Computed values

According to r2SCAN, Cu6GaGe (Pmm2, orthorhombic) has a unit cell volume of 98.20 Å³, a number of atoms in the cell of 8 and a volume per atom of 12.28 Å³. At the PBEsol level, InAl3NSb3 (R3m) shows a unit cell volume (hexagonal axes) of 580.1 Å³ and a number of atoms in the cell of 24. According to vdW-DF-cx, Pd2BiSb (P-6m2) has a unit cell volume (4 atoms) of 85.25 Å³. According to TM, Rb2SCl4IBr (I4mm, tetragonal) has a unit cell volume (18 atoms) of 520.3 Å³. At the HSE06 level, Ca6HfSe8 (Fm-3m, cubic) shows a unit cell volume (60 atoms) of 1640 Å³. According to HISS, Zr3O (R-3c) has a unit cell volume (hexagonal axes) of 428.2 Å³ and a number of formula units Z of 6. At the r²SCAN+rVV10 level, ZnGaSbTe (Pmm2) shows a unit cell volume (Z = 3) of 339.7 Å³. At the r2SCAN level, ZrSnGe4Si2O16 (Cm, monoclinic) shows a unit cell volume of 466.0 Å³ and a number of atoms in the cell of 48.